crystal; symmetry; method; result
Tl2RaS2; R-3m; r²SCAN+rVV10; "quadrupole coupling size (S) 2.68 MHz; highest NQR line (S) 1.34 MHz"
TiTe (titanium monotelluride); P-6m2; r2SCAN; "density of states within about 0.2 eV of the Fermi level 0.302 states/eV per atom; mean Fermi velocity 2.029 10⁵ m/s; shear modulus (Hill average) 62.70 GPa; Young's modulus (Hill average) 153.9 GPa; elastic constant C11 139.9 GPa; elastic constant C12 51.91 GPa"